Computed values

crystal; symmetry; method; remark; result
hexagonal Tb3Fe7C2; P63/mmc; DFT-PBE; -; unit cell volume (Z = 2) 320.6 Å³
trigonal Y2Pt3PdZn2; P3m1; PET-OMAD-S (machine-learned potential); -; unit cell volume (8 atoms) 145.2 Å³
rhombohedral Rb2KCu3Sb2; R-3m; hybrid DFT (HSE06); -; unit cell volume (hexagonal axes, 24 atoms) 758.7 Å³
hexagonal MgIr6P4; P-6m2; DFT (r2SCAN); -; unit cell volume (11 atoms) 155.2 Å³
CrB-type YGe; Cmcm; DFT (r2SCAN); -; "unit cell volume (Z = 4) 181.8 Å³; volume per atom 22.73 Å³"
CaTe2Br; C2; r²SCAN+rVV10; -; "unit cell volume (Z = 4) 529.0 Å³; volume per atom 33.06 Å³"
α-tin; Fd-3m; GFN1-xTB (tight binding); -; "unit cell volume 275.5 Å³; number of atoms in the cell 8"
monoclinic ordered Pb2ZnSe1.5Te1.5; C2/m; DFT (r2SCAN); -; unit cell volume (24 atoms) 717.6 Å³
monoclinic Sc2Ti4C3; C2/m; PET-MAD-S 1.6 (machine-learned potential); -; unit cell volume (Z = 2) 262.2 Å³
orthorhombic titanium monosilicide; Cmmm; PET-OMat-S (machine-learned potential); -; "unit cell volume 58.48 Å³; number of atoms in the cell 4"
cubic Mg3Te2Cl2; I213; DFT-PBEsol; -; unit cell volume (Z = 4) 689.8 Å³
IrCoNi2Al4; I4mm; PET-OMat-S (machine-learned potential); -; "unit cell volume 199.5 Å³; number of atoms in the cell 16"
orthorhombic V2Ni3Pd; Pmm2; DFT-PBEsol; -; "unit cell volume 70.60 Å³; number of formula units Z 1"
monoclinic NaC2O2; P21/c; DFT (r2SCAN); -; unit cell volume (Z = 4) 242.2 Å³
rock salt rubidium hydride; -; PBE+D4; -; unit cell volume (8 atoms) 212.6 Å³
SnSi11; R3; DFT (LDA); -; "unit cell volume (hexagonal axes) 742.1 Å³; number of atoms in the cell 36"
orthorhombic RuCuAl6; Cmmm; DFT (r2SCAN); -; unit cell volume (16 atoms) 237.4 Å³
hexagonal indium phosphide; P63/mmc; DFT-PBEsol; -; "unit cell volume 82.72 Å³; number of atoms in the cell 4"
tetragonal Cr6PdGa4; I4/mmm; DFT (r2SCAN); -; "unit cell volume 906.8 Å³; number of formula units Z 6"
tetragonal Hf2RhPt3; P4mm; MACE-MPA-0 (machine-learned potential); -; "unit cell volume (Z = 1) 104.0 Å³; volume per atom 17.34 Å³"
orthorhombic barium magnesium fluoride; Cmc21; optB86b-vdW; -; "unit cell volume 350.9 Å³; number of atoms in the cell 24; volume per atom 14.62 Å³"
tetragonal ordered CaMnSn0.75Ge0.25; I4mm; MACE-MPA-0 (machine-learned potential); not the ground state; "unit cell volume 585.9 Å³; number of atoms in the cell 24; volume per atom 24.41 Å³"
monoclinic Sc4S5Se; C2/m; DFT (r2SCAN); -; "unit cell volume 443.8 Å³; number of formula units Z 2"
orthorhombic RuCoPtNi; Pmmm; DFT-PBE; doubtful; "unit cell volume (Z = 1) 51.99 Å³; volume per atom 13.00 Å³"